Computed values

tetragonal thallium indium ditelluride (I4/mcm); LAK; unit-cell volume (16 atoms): 601.9 Å³; volume per atom: 37.62 Å³